Computed values

With r²SCAN+rVV10, we obtain for a-Al0.85La0.15O1.5 (remark: a learned potential made the glass) a mass per unit volume of 3.779 g/cc, a Young's modulus (Y) of 127 GPa, a mean cationic coordination number ⟨CN⟩ of 4.84, an average bond length d_avg of 1.954 angstrom and a formation energy per atom (E_form) of -3.32 eV atom⁻¹.

Calculations on Th4C3As (#166) with DFT (r2SCAN) yield a crystal density of 10.13 g/cc, a ΔE vs. competing phases of -2 meV per atom, an E_coh per atom of 6.90 eV atom⁻¹ and a DOS(EF) of 0.19 per eV per atom.